First-principles data

pyrochlore bismuth stannate, (100)-oriented surface, terminated by half a layer of Bi2Sn2, with O beneath | DFT (r2SCAN) | filled surface states above valence top: 0.21 eV | empty surface states below conduction bottom: 0.33 eV | tensile surface stress averaged over directions: -2.7 N/m
C7H7LaN2O8 (P-1), (01-1)-oriented surface, O-terminated, with H (out of HN), CH, O (out of HO), half a layer of C, CO, H (out of HO), N (out of HN), N and C beneath | r2SCAN+rVV10 | filled surface states above valence top: 0.94 eV | tensile surface stress averaged over directions: -0.1 N/m
B6 Ba2 O12 Zn1 (P-1), (-113)-oriented surface, O-terminated, with O and O beneath | DFT (r2SCAN) | filled surface states above valence top: 0.76 eV | empty surface states below conduction bottom: 0.16 eV | tensile surface stress averaged over directions: -0.1 N/m
β-platinum(II) iodide, (100)-oriented surface, I-terminated, with Pt, I and I beneath | r2SCAN+rVV10 | filled surface states above valence top: 0.12 eV | tensile surface stress averaged over directions: 0.0 N/m
rock-salt MnO (Fm-3m), (110) surface, ending in MnO over MnO | r2SCAN+U | filled surface states above valence top: 0.59 eV | empty surface states below conduction bottom: 0.73 eV | tensile surface stress averaged over directions: 2.4 N/m
F1 Mn1 Sb1 Sr1 (P4/nmm), (100)-oriented surface, F1 Mn1 Sb1 Sr1-terminated, with F1 Mn1 Sb1 Sr1 beneath | DFT (r2SCAN) | filled surface states above valence top: 0.39 eV | tensile surface stress averaged over directions: -0.3 N/m
Ba2HoInSe5 (Cmc21), (100) surface, ending in half a plane of Ba2HoInSe5 over Ba2HoInSe5 | r2SCAN+rVV10 (remark: 4f levels left out) | filled surface states above valence top: 0.26 eV | tensile surface stress averaged over directions: 0.3 N/m
wolframite-type scandium niobate, (001)-oriented surface, O-terminated, with O and ScNb beneath | DFT (r2SCAN) | filled surface states above valence top: 0.46 eV | tensile surface stress averaged over directions: 0.9 N/m
Ba2 Hf1 Mg1 Se5 (Cmc2_1), (100)-oriented surface, Ba2 Hf1 Mg1 Se5-terminated, with Ba2 Hf1 Mg1 Se5 beneath | r2SCAN+rVV10 | filled surface states above valence top: 0.33 eV | tensile surface stress averaged over directions: 0.2 N/m
gadolinium scandate (P6_3/mmc), (10-10)-oriented surface, ScO2-terminated, with Gd2O2 beneath | DFT (r2SCAN) | filled surface states above valence top: 0.13 eV | empty surface states below conduction bottom: 0.18 eV | tensile surface stress averaged over directions: 1.4 N/m